{"compound": "GdMoO5", "space_group": "P21/c", "method": "DFT (r2SCAN)", "remark": "has imaginary modes", "softest phonon mode frequency (negative if unstable) [cm^-1]": -40, "phonon cutoff frequency [cm^-1]": 989}
{"compound": "HfTi2MnCo8", "space_group": "R3m", "method": "r²SCAN + SOC", "magnetocrystalline anisotropy energy per unit volume [MJ/m³]": 0.47, "magnetic anisotropy energy (MAE) [meV per magnetic atom]": 0.049, "anisotropy field [T]": 1.2, "magnetic hardness parameter κ": 0.75, "upper bound on (BH)_max [kJ/m³]": 204, "spin-only magnetisation [T]": 1.01}
{"compound": "PtCu3Zn4", "space_group": "Pmma", "system": "V_Zn^{0} center (site 1 of 2), 32-atom supercell, referenced to the pure elements", "method": "DFT (r2SCAN)", "ΔE_f [eV]": 1.31}
{"compound": "MnRh5Zn6", "space_group": "Immm", "method": "DFT (r2SCAN)", "largest atom-resolved magnetic moment [μ_B]": 4.02, "saturation magnetization [T]": 0.00, "absolute DOS spin polarization at E_F [%]": 0.00, "energy by which FM order is favored over the best competing order [meV per magnetic atom]": -52}
{"compound": "SrTiGe", "space_group": "P4/nmm", "method": "AM05", "DOS near E_F (about ±0.2 eV) [states/eV per atom]": 1.124, "largest local spin magnetic moment μ_spin [μ_B]": 0.000}
{"compound": "MgTiB4", "space_group": "P6/mmm", "method": "DFT (r2SCAN)", "plasma frequency [eV]": 4.43, "square root of the mean-square Fermi velocity [×10⁵ m/s]": 7.27, "ρλ [×10⁻¹⁶ Ω m²]": 18.6, "minimum plasma frequency [eV]": 4.20, "Drude plasma energy (maximum over directions) [eV]": 4.86, "resistivity scaling figure of merit ρλ for the best axis [×10⁻¹⁶ Ω m²]": 15.2}
{"compound": "Ca2Pt3", "space_group": "Cmce", "method": "DFT (r2SCAN)", "mean imaginary part of the interband dielectric function from 800 to 2500 nm": 25}
{"compound": "Li2SrGeS4", "space_group": "I-42m", "system": "F_S center", "method": "r²SCAN with HSE06 band edges", "emission bandwidth at room temperature for hole capture by a center of charge -1 [eV]": 0.54}
{"compound": "CsLi2I3", "space_group": "Cmcm", "method": "r²SCAN+rVV10", "volume per atom [Å3/atom]": 37.6}
{"compound": "Cs4Ho3ErSe8", "space_group": "R-3m", "method": "hybrid DFT (HSE06)", "remark": "4f levels left out", "theoretical bandgap [eV]": 2.57}
{"compound": "HgAl2Te2Se2", "space_group": "P1", "method": "DFT (r2SCAN)", "bulk modulus B [GPa]": 34}
{"compound": "K2TiPoS2", "space_group": "Cmcm", "method": "r²SCAN+rVV10", "Ti quadrupolar coupling constant C_Q (absolute value) [MHz]": 26.6, "highest nuclear quadrupole resonance frequency of titanium [MHz]": 5.65, "principal component of the electric field gradient at the polonium site [×10²¹ V/m²]": 12.9, "EFG asymmetry parameter η at the Po site": 0.27, "principal component of the electric field gradient at the sulfur site [×10²¹ V/m²]": 1.29, "EFG asymmetry parameter η at the S site": 0.48}
{"compound": "AuRh2Se4", "space_group": "Fd-3m", "method": "DFT (r2SCAN)", "absorption cross section per unit volume of a small sphere in water from 400 to 700 nm [μm²/μm³]": 14, "absorption cross section per unit volume of a small sphere in water from 700 to 1350 nm [μm²/μm³]": 4.2}
{"compound": "SrNi2Ge2 (101)", "space_group": "I4/mmm", "system": "terminated by a half-occupied layer of Sr, with Ni beneath", "method": "DFT (r2SCAN)", "direction-averaged surface stress (tensile positive) [N/m]": 1.0}
{"compound": "CsAg3Se2", "space_group": "C2/m", "method": "HSE06 + SOC", "σ/τ at zero doping and T = 600 K [×10¹⁸ per Ω m s]": 0.00055, "σ/τ at zero doping and T = 900 K [×10¹⁸ per Ω m s]": 0.020}
{"compound": "NbAs2 (niobium diarsenide)", "space_group": "C2/m", "system": "n-type conduction", "method": "r²SCAN + SOC", "remark": "The undoped crystal's own electrons and holes change the coefficient by 10 μV/K or more up to 10²⁰ per cm³ at 300 K, up to 10²⁰ at 600 K and up to 10²⁰ at 900 K, and the second set's often at heavier doping and lower temperature too. Those values, of which some even have their sign reversed, hang on the overlap, and on giving electrons and holes the same relaxation time. r2SCAN can close a real gap. HSE06 gives these bands no gap", "S (300 K, doping 1e+18 cm⁻³) [μV/K]": 2, "S (300 K, doping 1e+19 cm⁻³) [μV/K]": 0, "S (300 K, doping 1e+20 cm⁻³) [μV/K]": -20, "S (300 K, doping 1e+21 cm⁻³) [μV/K]": -28}
{"compound": "SrLu2O4 (strontium lutetium oxide)", "space_group": "I41/amd", "system": "S_O center, 1 out of 16", "method": "DFT (PBEsol)", "substitution energy [eV]": 2.77}
{"compound": "Ba2ZnGe", "space_group": "Fm-3m", "system": "at the lattice parameters of Ba2ZnSn", "method": "MS1", "DOS near E_F (about ±0.2 eV) [states/eV per atom]": 0.101}
{"compound": "CV2", "system": "thin film exposing the (110) face, with a thickness of about 7 Å", "method": "TASK", "E_vac − E_VBM [eV]": 2.25}
{"compound": "Sn3SiO5", "space_group": "P21", "method": "r²SCAN+rVV10", "net spin moment [μB per atom]": 0.00}
{"compound": "Zr4NiC3", "space_group": "P63/mmc", "method": "DFT (r2SCAN)", "average Bader volume of Zr [Å3]": 12.4, "average Bader volume of Ni [Å3]": 20.2, "average Bader volume of C [Å3]": 14.6}
{"compound": "Au2HfS3", "space_group": "C2/m", "method": "r²SCAN+rVV10", "ρ [g/cm3]": 8.11, "signed distance to the hull of all other phases (positive above) [meV/atom]": 175, "E_coh [eV atom⁻¹]": 4.68}
{"compound": "Lu3Os3Ga8Sb", "space_group": "Pm-3m", "method": "DFT (r2SCAN)", "bulk modulus B [GPa]": 138}
{"compound": "Bi4Ge3O12 (BGO)", "space_group": "I-43d", "system": "self-trapped hole (STH)", "method": "DFT (r2SCAN)", "polaron stabilization energy [eV]": 0.36, "height of the level above the top of the valence band [eV]": 0.96, "distortion energy E_dist [eV]": 0.60}
{"compound": "Ta2Nb10RuAu3", "space_group": "Pmmm", "method": "DFT (r2SCAN)", "Au 5d orbital occupancy per atom": 9.4, "band center ε_5d − E_F of occupied Au states [eV]": -5.80}
{"compound": "Ba4AgAuO6", "space_group": "Cmcm", "system": "V_Ag center, at the allowed chemical potentials that minimize its formation energy", "method": "r²SCAN with HSE06 band edges", "remark": "further charges may be stable", "formation energy at the VBM for charge state 0 [eV]": 1.39, "formation energy at the VBM for charge state -1 [eV]": 2.01}
{"compound": "NaCr2RhO8", "space_group": "C2/m", "method": "r²SCAN shifted to the HSE06 gap", "theoretical optical absorption onset relative to E_g [eV]": 0.21, "absorption threshold for vertical transitions at α = 10 μm⁻¹ [eV]": 2.41, "direct contribution to the absorption coefficient at 589 nm [per μm]": 0.00, "photovoltaic efficiency limit of a 0.5 μm film from direct optical transitions [%]": 14.3}
{"compound": "Cu2Pt4SiB2S10", "space_group": "C222", "system": "temperature: 300", "method": "Boltzmann equation in PET-MAD, on a structure that the potential relaxed and DFT didn't", "average lattice thermal conductivity at room temperature from the Boltzmann transport equation with a machine-learned potential [W/m-K]": 12.27, "phonon thermal conductivity in the direction of highest conductivity at room temperature from Boltzmann transport calculations with an ML potential [W/m-K]": 16.13, "min. principal κ_L (300 K, BTE, MLIP) [W/m-K]": 7.39, "lattice thermal conductivity anisotropy ratio κ_max/κ_min at room temperature (BTE, machine-learned potential)": 2.18, "mean phonon thermal conductivity κ_ph at room temperature for isotopically pure material (Boltzmann transport, machine-learned force field) [W/m-K]": 12.42, "average fractional linewidth Γ/ω at room temperature from the phonon BTE with an ML potential [%]": 0.96}
{"compound": "BaPdAs", "space_group": "P63/mmc", "method": "r²SCAN+rVV10", "maximum ρλ over the transport axes [×10⁻¹⁶ Ω m²]": 111}
{"compound": "Sr2MgSi2O7 (strontium magnesium disilicate)", "space_group": "P21/c", "method": "DFT (r2SCAN)", "energy separation between the two highest valence bands [eV]": 0.01}
{"compound": "CaZn2As2", "space_group": "P-3m1", "method": "DFT (r2SCAN)", "slope of E_g(T) at room temperature [meV/K]": -0.19, "band gap ZPR [meV]": -47, "band gap renormalization at room temperature [meV]": -84, "change in band gap from 0 to 300 K [meV]": -37, "average electronic dielectric constant": 10.80}
{"compound": "LaNpN2Te", "space_group": "Cmcm", "method": "DFT (r2SCAN)", "magnetic moment on the neptunium atom [μ_B]": 1.95, "magnetic moment on the nitrogen atom [μ_B]": -0.16, "magnetic moment on the tellurium atom [μ_B]": -0.04}